Computed values

- ZnRhNiHf [F-43m, no. 216]: r2SCAN energy above hull 71 meV/atom, cohesive energy 5.08 eV/atom, states at Fermi level 0.65 per eV per atom, unenhanced Sommerfeld coefficient 6.12 mJ/(mol K²), density 11.62 g/cm³, formation energy with spin-orbit coupling -0.601 eV/atom
- IrNi5Ti2 [Pbam, no. 55]: r2SCAN energy above hull 6 meV/atom, cohesive energy 5.49 eV/atom, states at Fermi level 0.54 per eV per atom, unenhanced Sommerfeld coefficient 10.16 mJ/(mol K²), density 10.11 g/cm³, formation energy with spin-orbit coupling -0.519 eV/atom
- NiFe3Sb12 [R-3, no. 148]: r2SCAN energy above hull 25 meV/atom, cohesive energy 3.09 eV/atom, states at Fermi level 0.09 per eV per atom, unenhanced Sommerfeld coefficient 3.4 mJ/(mol K²), density 7.33 g/cm³, formation energy with spin-orbit coupling -0.010 eV/atom
- InCuNi2 [Pmmn, no. 59]: r2SCAN energy above hull 52 meV/atom, cohesive energy 3.96 eV/atom, states at Fermi level 0.44 per eV per atom, unenhanced Sommerfeld coefficient 4.16 mJ/(mol K²), density 9.51 g/cm³
- Nb4Zr9O3 [P63/mmc, no. 194]: r2SCAN energy above hull 0.0 meV/atom, cohesive energy 6.48 eV/atom, states at Fermi level 0.58 per eV per atom, unenhanced Sommerfeld coefficient 22.1 mJ/(mol K²), density 7.18 g/cm³
- GaRuV4 [P4/mmm, no. 123]: r2SCAN energy above hull 74 meV/atom, cohesive energy 4.92 eV/atom, states at Fermi level 0.42 per eV per atom, unenhanced Sommerfeld coefficient 5.94 mJ/(mol K²), density 7.60 g/cm³
- Al2Tb3 [P42/mnm, no. 136]: r2SCAN energy above hull 18 meV/atom, states at Fermi level 0.71 per eV per atom, unenhanced Sommerfeld coefficient 8.40 mJ/(mol K²), density 6.77 g/cm³, net moment without 4f moments 0.00 μB per formula unit [experiment: Al2Tb3 (phase not stated): density = 6.833 g/cm³ (X-ray density)]
- PtCu8Au2 [Immm]: r2SCAN energy above hull 82 meV/atom, cohesive energy 3.98 eV/atom, states at Fermi level 0.30 per eV per atom, unenhanced Sommerfeld coefficient 7.7 mJ/(mol K²), density 12.21 g/cm³, formation energy with spin-orbit coupling -0.011 eV/atom
- HfTi2AuN [P4/mmm]: r2SCAN energy above hull 16 meV/atom, cohesive energy 5.90 eV/atom, states at Fermi level 0.45 per eV per atom, unenhanced Sommerfeld coefficient 5.35 mJ/(mol K²), density 10.76 g/cm³, formation energy with spin-orbit coupling -1.138 eV/atom
- Pd4LaAs2 [P42/mnm, no. 136]: r2SCAN energy above hull 0.0 meV/atom, cohesive energy 4.55 eV/atom, states at Fermi level 0.60 per eV per atom, unenhanced Sommerfeld coefficient 9.94 mJ/(mol K²), density 9.50 g/cm³
- AlZn3Ag [Cm, no. 8]: r2SCAN energy above hull 40 meV/atom, cohesive energy 2.17 eV/atom, states at Fermi level 0.25 per eV per atom, unenhanced Sommerfeld coefficient 2.95 mJ/(mol K²), density 7.25 g/cm³
- MgCa3 [Cmcm, no. 63]: r2SCAN energy above hull 37 meV/atom, cohesive energy 2.00 eV/atom, states at Fermi level 0.83 per eV per atom, unenhanced Sommerfeld coefficient 7.80 mJ/(mol K²), density 1.58 g/cm³
- Fe21Zr2B6 [Fm-3m, no. 225]: r2SCAN energy above hull 91 meV/atom, cohesive energy 5.23 eV/atom, states at Fermi level 0.52 per eV per atom, unenhanced Sommerfeld coefficient 35.4 mJ/(mol K²), density 7.44 g/cm³
- Ca3AlSi3 [C2/m]: r2SCAN energy above hull 31 meV/atom, cohesive energy 3.91 eV/atom, states at Fermi level 0.26 per eV per atom, unenhanced Sommerfeld coefficient 4.20 mJ/(mol K²), density 2.43 g/cm³
- HfPt6Zn [P4/mmm]: r2SCAN energy above hull 0.0 meV/atom, cohesive energy 6.04 eV/atom, states at Fermi level 0.65 per eV per atom, unenhanced Sommerfeld coefficient 12.32 mJ/(mol K²), density 19.04 g/cm³, formation energy with spin-orbit coupling -0.772 eV/atom
- LaIr3Ga2 [P6/mmm]: r2SCAN energy above hull 0.0 meV/atom, cohesive energy 5.91 eV/atom, states at Fermi level 0.56 per eV per atom, unenhanced Sommerfeld coefficient 7.92 mJ/(mol K²), density 13.4 g/cm³, formation energy with spin-orbit coupling -0.737 eV/atom